Calculations on Ti2Pt2Pd intermetallic [P4/mbm] with DFT (r2SCAN) yield a cell volume of 159.8 Å³ and a number of atoms in the cell of 10.
With SevenNet-l3i5 (machine-learned potential), we obtain for MgRuNiAl intermetallic [F-43m] a cell volume of 217.1 Å³, a number of atoms in the cell of 16 and a volume per atom of 13.57 Å³.